monoclinic NpPu2S6Tl2 (C2/m) by HSE => calculated band-gap energy 1.80 eV
rhombohedral Al4C6Zr3 (R-3m) by r²SCAN => small-sphere absorption in water over the 400–700 nm range 13 μm²/μm³, small-sphere absorption in water over the 700–1350 nm range 7.7 μm²/μm³
tetragonal CaCu12 (I4/mmm) by r²SCAN => calculated band-gap energy 0.00 eV
monoclinic Cs3Np2Se6Th (C2/m) by r2SCAN+rVV10 => Np spin moment magnitude (with SOC) 3.68 Bohr magnetons, net spin magnetisation including spin-orbit coupling 8.63 μB per formula unit
AuSn2 (Pbca) by r²SCAN => Fermi-level DOS including spin-orbit effects 0.31 per eV per atom
monoclinic Ag3GaS3 (P2_1/c) by r²SCAN => valence-band hole effective mass at an angle of 24° to a 0.41 m0, hole effective mass along the b axis 1.2 m0, hole effective mass along [101] 1.8 m0
orthorhombic Pt5RhY2 (Pbam), neutral Pt vacancy defect (site 1 of 3), 32-atom cell by BLYP => DOS near E_F (about ±0.4 eV) 0.780 states/eV per atom
orthorhombic Br3Cl4Pb2Rb3 (Imm2) by r2SCAN+rVV10 => hole effective mass along a 0.22 m0, c-axis hole effective mass 0.49 m0
Fe2MoAl (Fm-3m) by r²SCAN => enthalpy of formation -0.11 eV atom⁻¹
monoclinic Ba2O8Pt3 (C2/m), positive charge carriers (holes) by r2SCAN with spin–orbit coupling (remark: The undoped crystal's own electrons and holes change the coefficient by 10 μV/K or more up to 10¹⁸ per cm³ at 900 K, and the second set's often at heavier doping and lower temperature too. Those values hang on the gap, and on giving electrons and holes the same relaxation time. r2SCAN usually makes a gap too narrow. HSE06 gives these bands a gap of 2.56 eV) => absolute Seebeck coefficient S(T = 900 K) at doping level N = 1e+18 cm⁻³ 618 uV/K, absolute Seebeck coefficient S(T = 900 K) at doping level N = 1e+19 cm⁻³ 538 uV/K, absolute Seebeck coefficient S(T = 900 K) at doping level N = 1e+20 cm⁻³ 341 uV/K, absolute Seebeck coefficient S(T = 900 K) at doping level N = 1e+21 cm⁻³ 144 uV/K
Mg2RuGa (P63/mmc), Ag substituting for Ru, 1 in 8 by HSE (remark: doubtful) => ΔE_sub 0.29 eV
cubic CrCu4In (F-43m) by LDA => DOS near E_F (about ±0.2 eV) 0.434 states/eV per atom, degree of spin polarisation around E_F 24.07 %, highest spin magnetic moment among all atomic sites 3.015 Bohr magnetons